Calculated properties

We ran HSE06+D3 on BaGeOTeS in P212121 and found that its computed smallest direct band-gap energy Eg,dir is 3.01 eV, its density ρ is 5.07 g cm⁻³ and its decomposition energy (negative if stable) is -3 meV per atom.

We ran DFT-r2SCAN on ZrTiN in Imma and found that its magnetic moment is 0.00 μB/atom.

We ran PET-MAD-S 1.6 (machine-learned potential) on GaAlN2 in R-3m and found that its average κL at room temperature is 11.59 W/(m·K), its κph(300 K) perpendicular to the c axis is 12.79 W/(m·K), its c-axis component of the lattice thermal conductivity tensor at room temperature is 9.186 W/(m·K) and its average lattice thermal conductivity of the isotopically pure crystal at room temperature is 11.64 W/(m·K).

When zinc-blende CdSe in F-43m (+2.4% biaxial strain in the (111) plane) is calculated with DFT (LDA), the direction-averaged hole mass mh (harmonic mean) is 0.218 m_e, the strain energy is 8.773 meV per atom and the ⟨σ∥⟩ (tension positive) is 2.093 GPa. Experiment gives unstrained CdSe (P63mc) a hole mass of 0.6 m_e (density-of-states).

When SrAs2O6 in P-31m is calculated with DFT-PBE, the magnetic moment is 0.00 μB/atom.

We ran DFT-r2SCAN on YFe6Ga6 in Immm and found that its density ρ is 7.57 g cm⁻³, its decomposition energy (negative if stable) is -4 meV per atom, its atomization energy per atom is 4.06 eV atom⁻¹ and its DOS at the Fermi level is 0.42 per eV per atom.

When V3SiC in Cmcm is calculated with DFT-r2SCAN, the density ρ is 5.59 g cm⁻³, the atomization energy per atom is 5.89 eV atom⁻¹ and the DOS at the Fermi level is 0.58 per eV per atom.

When RbMn2AuAs2 in I4/mmm is calculated with r2SCAN+rVV10, the electron effective mass m* is 0.32 m_e.

We ran r2SCAN+rVV10 on RbPtTl4Se2 in P4/mmm and found that its cell volume per atom is 29.8 Å^3/atom.

We ran DFT-r2SCAN on LiRhH2 in R-3m and found that its density ρ is 5.74 g cm⁻³, its decomposition energy (negative if stable) is 81 meV per atom, its atomization energy per atom is 3.24 eV atom⁻¹ and its DOS at the Fermi level is 0.25 per eV per atom.

When AgPt2O4 in R-3m is calculated with DFT-r2SCAN, the density ρ is 10.38 g cm⁻³, the atomization energy per atom is 4.08 eV atom⁻¹ and the DOS at the Fermi level is 0.26 per eV per atom.

We ran DFT-r2SCAN on CsSb2F7 in Fmm2 and found that its density ρ is 4.26 g cm⁻³, its decomposition energy (negative if stable) is 50 meV per atom and its atomization energy per atom is 3.80 eV atom⁻¹.